DFT results

With r²SCAN, we obtain for KAcSn₂O₆ (No. 121) a calculated least direct gap of 2.18 eV.
With r²SCAN, we obtain for the (102) surface of ThCuGeP (P4/nmm) (remark: on (102), nearest to Ge and Th) a barrier to splitting adsorbed NH3 in r2SCAN of 0.32 eV, a transition-state energy for splitting NH3 in r2SCAN of -0.74 eV and an energy of NH3's fragments side by side in r2SCAN of -2.13 eV.
With r²SCAN, we obtain for Pt₃Ge (No. 140) a shear modulus of 27 GPa and a Young's modulus of 78 GPa.
With PBE+D3(BJ), we obtain for a 2D sheet of TaPtAs₂Br₂ (No. 6) (number of layers: 1) a cleavage energy of 0.4 J/m2.